Calculated properties

monoclinic Cs<sub>2</sub>TlNbS<sub>4</sub> (space group C2/m) by r2SCAN+rVV10 -> E<sub>hull</sub> 0.0 meV/atom, cohesive energy per atom 4.15 eV per atom, ρ 4.29 g/cc, formation energy per atom including spin-orbit coupling -1.257 eV per atom
tetragonal MnPdPt<sub>4</sub>As (space group P4/mmm) by r²SCAN -> C<sub>11</sub> 281 GPa, C<sub>12</sub> 182 GPa, C<sub>13</sub> 155 GPa, C<sub>33</sub> 264 GPa, C<sub>44</sub> 72.0 GPa, C<sub>66</sub> 115 GPa
rhombohedral Ti<sub>2</sub>CoAl<sub>2</sub> (space group R3m) by SevenNet-0 (machine-learned potential) -> Voigt–Reuss–Hill shear modulus 13.09 GPa, isotropic Young's modulus in the Voigt–Reuss–Hill (VRH) scheme 38.04 GPa, second-order elastic constant C<sub>11</sub> 151.7 GPa, second-order elastic constant C<sub>12</sub> 116.2 GPa, second-order elastic constant C<sub>13</sub> 119.3 GPa, second-order elastic constant C<sub>33</sub> 241.0 GPa
trigonal Sr<sub>3</sub>Al<sub>3</sub>TaSi<sub>2</sub>O<sub>14</sub> (space group P321), holes by HSE06 with spin–orbit coupling -> Seebeck coefficient S at T = 600 K and doping concentration 1e+18 cm⁻³ 781 μV K⁻¹, Seebeck coefficient S at T = 600 K and doping concentration 1e+19 cm⁻³ 582 μV K⁻¹, Seebeck coefficient S at T = 600 K and doping concentration 1e+20 cm⁻³ 383 μV K⁻¹, Seebeck coefficient S at T = 600 K and doping concentration 1e+21 cm⁻³ 182 μV K⁻¹
Pmc21 ScAlN2(110) [wurtzite (10-10)] on Fd-3m Lu2Ti2O7(110) by r2SCAN+rVV10 -> interface separation energy 1.64 J/m^2, shortest nearest-neighbour distance across the interface 1.81 Å, interfacial dipole 0.10 eV
xenotime-type DyAsO<sub>4</sub>, holes by r2SCAN with spin–orbit coupling -> Seebeck coefficient S at T = 300 K and doping concentration 1e+18 cm⁻³ 748 μV K⁻¹, Seebeck coefficient S at T = 300 K and doping concentration 1e+19 cm⁻³ 550 μV K⁻¹, Seebeck coefficient S at T = 300 K and doping concentration 1e+20 cm⁻³ 356 μV K⁻¹, Seebeck coefficient S at T = 300 K and doping concentration 1e+21 cm⁻³ 179 μV K⁻¹
orthorhombic Mn<sub>2</sub>GeO<sub>4</sub> (space group Pnma), at a temperature of 300 K by r2SCAN+U -> phonon thermal conductivity in the a direction inside one 100 nm grain 1.8 W/(m K), b-axis lattice thermal conductivity of a single 100 nm grain 3.5 W/(m K), c-axis lattice thermal conductivity of a single 100 nm grain 3.2 W/(m K)
rhombohedral MgScSe<sub>2</sub> (space group R-3m) by r²SCAN -> mean Mg Bader volume 6.0 Å^3, mean Sc Bader volume 11.9 Å^3, mean Se Bader volume 32.0 Å^3